First-principles data

Calculations on YCr2ZrO6 (P2_1, monoclinic) with r²SCAN (remark: not an altermagnet) yield a transport spin polarization for the optimal current direction of 0.00 %, a maximum altermagnetic spin splitting of 0.00 eV and an avg. altermagnetic splitting ΔE_avg of 0.000 eV.
With r²SCAN, we obtain for Mn2CoGa (P4_2/mnm, tetragonal) a transport spin polarization for the optimal current direction of 31 %, a maximum altermagnetic spin splitting of 0.57 eV, an avg. altermagnetic splitting ΔE_avg of 0.073 eV and an altermagnetic (AM) stabilisation energy ΔE = min(E_non-AM) − min(EAM) of 46.0 meV per magnetic atom.